Computed values

## In4GaBi3 (C2/m, No. 12)
r²SCAN+rVV10 results
cell volume V: 447.7 Å³
number of atoms in the cell: 16

## V2WCr (Fm-3m, No. 225)
DFT (r2SCAN) results
conventional cell volume (Z = 4): 218.7 Å³

## Mg2CdZnS4 (Cm, No. 8)
DFT (PBEsol) results
cell volume V: 355.3 Å³
number of atoms in the cell: 16

## body-centered cubic tantalum
DFT-LDA results
cell volume V (2 atoms): 34.27 Å³
volume per atom: 17.13 Å³